Computed values

Task: estimate the DFT-r2SCAN result for Hf2N2S (P-3m1).
Answer: unit-cell volume (Z = 1) 71.10 Å³

Q: What does DFT-PBE give for Tl3In3LuMg (P-4m2)?
A: The unit cell volume is 210.9 Å³ and the number of atoms in the cell is 8.

Q: What does DFT-PBEsol give for BaSb2O6 (P-31m)?
A: The volume of the unit cell (Z = 1) is 141.7 Å³ and the volume per atom is 15.75 Å³.

Task: estimate the vdW-DF-cx result for 3R-NbSe2 (R3m).
Answer: unit cell volume (hexagonal axes) 193.1 Å³, number of formula units Z 3 and volume per atom 21.45 Å³

Task: estimate the GAM result for Co2Al2SnSi (Imma).
Answer: volume of the conventional unit cell 348.4 Å³ and number of formula units Z 4

Q: What does DFT-r2SCAN give for Ga3InSb4 (I-42m)?
A: The unit cell volume is 485.1 Å³ and the number of formula units Z is 2.

Q: What does MACE-MPA-0 (machine-learned potential) give for Ge2N2O (Cmc2_1)?
A: The unit cell volume is 283.1 Å³, the number of formula units Z is 4 and the volume per atom is 14.16 Å³.

Q: What does r2SCAN+rVV10 give for NiBi2SiS6 (Pnma)?
A: The unit cell volume (Z = 4) is 968.4 Å³.

Task: estimate the PET-OMat-S (machine-learned potential) result for Ti2CSi (R-3m).
Answer: volume of the unit cell (hexagonal axes) 157.2 Å³ and number of atoms in the cell 12

Q: What does SevenNet-l3i5 (machine-learned potential) give for NiTiAs (Pnma)?
A: The unit-cell volume is 165.9 Å³ and the number of atoms in the cell is 12.

Task: estimate the PET-MAD-S 1.6 (machine-learned potential) result for Mg6PAs3 (R-3m).
Answer: cell volume (hexagonal axes) 686.8 Å³ and number of atoms in the cell 30

Task: estimate the r2SCAN-L result for AlZn2YSi (Imm2).
Answer: unit cell volume (Z = 2) 174.7 Å³ and volume per atom 17.47 Å³

Task: estimate the DFT-r2SCAN result for ScBa2O4 (I4/mmm).
Answer: cell volume V 232.5 Å³ and number of formula units Z 2

Task: estimate the r2SCAN+rVV10 result for Bi4SnSe7 (P-3m1).
Answer: cell volume V 343.7 Å³ and number of atoms in the cell 12

Q: What does SevenNet-l3i5 (machine-learned potential) give for HMnOI (Cmc2_1)?
A: The unit cell volume (Z = 4) is 279.5 Å³.

Task: estimate the DFT-PBE result for Nb3TaAs4O20 (Pm).
Answer: volume of the unit cell 455.9 Å³, number of atoms in the cell 28 and volume per atom 16.28 Å³

Task: estimate the DFT-r2SCAN result for PdCu2SrO4 (P4_2/mmc).
Answer: unit cell volume 187.8 Å³ and number of atoms in the cell 16

Task: estimate the DFT-PBEsol result for Sn5Ge2Si3 (Imm2).
Answer: unit cell volume 548.5 Å³ and number of atoms in the cell 20

Task: estimate the PBE+U result for Cd5GdMg2 (Cmcm).
Answer: unit-cell volume 754.9 Å³ and number of formula units Z 4

Task: estimate the r2SCAN+rVV10 result for SnOHBr (P-42_1c).
Answer: unit cell volume (Z = 8) 615.0 Å³ and volume per atom 19.22 Å³

Task: estimate the PET-MAD-S 1.6 (machine-learned potential) result for Sr2HgSn (P4/mmm).
Answer: conventional cell volume 127.4 Å³, number of formula units Z 1 and volume per atom 31.84 Å³

Q: What does SevenNet-l3i5 (machine-learned potential) give for H2SiMoO6 (R-3)?
A: The unit cell volume (hexagonal axes, 30 atoms) is 236.6 Å³.

Q: What does DFT-r2SCAN give for AlTa2C MAX phase (P6_3/mmc)?
A: The cell volume (Z = 2) is 114.0 Å³ and the volume per atom is 14.25 Å³.

Q: What does DFT-r2SCAN give for InCdYCa (F-43m)?
A: The cell volume (Z = 4) is 431.0 Å³.

Task: estimate the DFT-HSE06 result for ScZnCuSe3 (Cm).
Answer: conventional cell volume 290.8 Å³ and number of formula units Z 2

Task: estimate the DFT (LDA) result for Hf2B3 (Cmcm).
Answer: unit-cell volume (20 atoms) 212.6 Å³ and volume per atom 10.63 Å³

Q: What does r2SCAN-L give for PdMoV (P4/nmm)?
A: The unit cell volume (6 atoms) is 88.89 Å³ and the volume per atom is 14.81 Å³.

Task: estimate the MACE-MPA-0 (machine-learned potential) result for Pd8Si2S (C2/m) (remark: doubtful: it relaxed to a cell whose proportions differ from the given one's by over 8%).
Answer: unit cell volume 328.6 Å³ and number of atoms in the cell 22

Task: estimate the DFT-PBE result for BeZnO2 (P4_12_12).
Answer: cell volume V (Z = 4) 153.8 Å³ and volume per atom 9.610 Å³

Task: estimate the DFT-PBE result for Sn2PbCd3S6 (Pm).
Answer: unit cell volume (12 atoms) 282.2 Å³

Task: estimate the mBEEF result for VCsOBr3Cl (P1).
Answer: volume of the conventional unit cell 230.8 Å³ and number of formula units Z 1

Task: estimate the r2SCAN+rVV10 result for KBC4N4 (I4_1/a).
Answer: unit-cell volume (40 atoms) 660.8 Å³